First-principles data

With r2SCAN+rVV10 with HSE06 band edges, we obtain for an Al substitutional on Te in β-tellurium dioxide (remark: further charges may be stable) a transition level above valence band (0/-1) of 0.89 eV and a transition level below conduction band (0/-1) of 2.40 eV.
With HSE06, we obtain for interstitial H in CaAs [#189] a transition level above valence band (0/-1) of 0.05 eV and a transition level below conduction band (0/-1) of 0.34 eV.
With r2SCAN with HSE06 band edges, we obtain for the Ta self-interstitial in gamma-tantalum oxynitride (remark: further charges may be stable) a transition level above valence band (+5/+3) of 2.38 eV, a transition level below conduction band (+5/+3) of 0.99 eV, a transition level above valence band (+3/+2) of 2.92 eV, a transition level above valence band (+2/+1) of 2.99 eV and a transition level below conduction band (+2/+1) of 0.38 eV.
Calculations on C on Sb's site in orthorhombic ZnSb [Pbca] with HSE06 yield a transition level above valence band (0/-1) of 0.00 eV and a transition level below conduction band (0/-1) of 0.62 eV.